First-principles data

Nd4Cu2O7 [C2/m, #12] by the Bethe-Salpeter equation for an X-ray absorption spectrum (on r2SCAN's bands) (remark: at one of O's 4 sites) => O K-edge XANES first-peak cross section (BSE) 2.05 Mb